We ran r2SCAN meta-GGA on Sc3BiS6 [P2_1/m] and found that its isochoric heat capacity (50 K) is 50 J/(mol K), its isochoric heat capacity (100 K) is 130 J/(mol K), its isochoric heat capacity (200 K) is 205 J/(mol K), its isochoric heat capacity (298 K) is 227 J/(mol K), its isochoric heat capacity (600 K) is 244 J/(mol K) and its isochoric heat capacity (1000 K) is 247 J/(mol K).